{"formula": "tetragonal HfPdZnSi2", "sg": "I-4m2", "xc": "PBEsol", "resistivity at 300 K [μΩ cm]": 38}
{"formula": "orthorhombic Ti2Nb2CN3", "sg": "Amm2", "xc": "r2SCAN", "resistivity at 300 K [μΩ cm]": 69}
{"formula": "tetragonal SrCoGa", "sg": "P4/nmm", "xc": "PBEsol", "remark": "doubtful", "resistivity at 300 K [μΩ cm]": 39}
{"formula": "tetragonal MgZr2Sn", "sg": "I4/mmm", "xc": "PBEsol", "resistivity at 300 K [μΩ cm]": 17}
{"formula": "tetragonal V2Ga", "sg": "I4/mmm", "xc": "PBEsol", "resistivity at 300 K [μΩ cm]": 28}
{"formula": "tetragonal Zn5AgSi", "sg": "P4/mmm", "xc": "PBEsol", "resistivity at 300 K [μΩ cm]": 11}
{"formula": "vulcanite copper monotelluride", "xc": "PBEsol+SOC", "resistivity at 300 K [μΩ cm]": 32}
{"formula": "tetragonal Ta2Pt", "sg": "I4/mcm", "xc": "r2SCAN", "resistivity at 300 K [μΩ cm]": 38}
{"formula": "rhombohedral Bi2SbTe", "sg": "R-3m", "xc": "PBEsol+SOC", "resistivity at 300 K [μΩ cm]": 21}
{"formula": "rhombohedral V4W", "sg": "R-3m", "xc": "PBEsol", "resistivity at 300 K [μΩ cm]": 19}
{"formula": "trigonal Ag2LaAs2", "sg": "P-3m1", "case": "using the Mg2LaAs2 cell parameters", "xc": "r2SCAN", "resistivity at 300 K [μΩ cm]": 28}
{"formula": "tetragonal SrAu3Ge", "sg": "P4/nmm", "xc": "r2SCAN", "resistivity at 300 K [μΩ cm]": 59}
{"formula": "orthorhombic HfNb2WN4", "sg": "Pmm2", "xc": "r2SCAN", "remark": "doubtful", "resistivity at 300 K [μΩ cm]": 40}
{"formula": "tetragonal Sr7Bi3O2", "sg": "I4/mmm", "xc": "PBEsol+SOC", "resistivity at 300 K [μΩ cm]": 88}
{"formula": "orthorhombic Ca2Rh3Pt2B4", "sg": "Fmmm", "xc": "PBEsol", "resistivity at 300 K [μΩ cm]": 44}
{"formula": "tetragonal InSc2Zr", "sg": "P4/mmm", "xc": "r2SCAN", "resistivity at 300 K [μΩ cm]": 43}
{"formula": "hexagonal TbZnSn", "sg": "P63/mmc", "xc": "r2SCAN", "resistivity at 300 K [μΩ cm]": 30}
{"formula": "rhombohedral palladium (Pd)", "sg": "R-3m", "xc": "PBEsol", "resistivity at 300 K [μΩ cm]": 14, "experiment": "Pd (fcc, Fm-3m): resistivity = 10.8 μΩ cm (273 K)"}
{"formula": "Hf", "sg": "P63/mmc", "xc": "PBEsol+SOC", "resistivity at 300 K [μΩ cm]": 58, "experiment": "Hf (hcp, P63/mmc): resistivity = 30 μΩ cm (293 K)"}
{"formula": "tetragonal MnAu8", "sg": "I4/mmm", "xc": "PBEsol", "resistivity at 300 K [μΩ cm]": 13}
{"formula": "211 MAX phase Ta2AlC", "xc": "r2SCAN", "resistivity at 300 K [μΩ cm]": 13, "experiment": "resistivity = 25.6 μΩ cm (ceramic)"}
{"formula": "tetragonal RuRh4Al5", "sg": "P4/mmm", "xc": "r2SCAN", "resistivity at 300 K [μΩ cm]": 5}
{"formula": "hexagonal Lu4SnN2S", "sg": "P-6m2", "xc": "r2SCAN", "resistivity at 300 K [μΩ cm]": 28}
{"formula": "TaWCN", "sg": "P-6m2", "xc": "r2SCAN", "remark": "doubtful", "resistivity at 300 K [μΩ cm]": 32}
{"formula": "monoclinic ordered NiGe0.5Si0.5", "sg": "P21/m", "xc": "r2SCAN", "resistivity at 300 K [μΩ cm]": 10}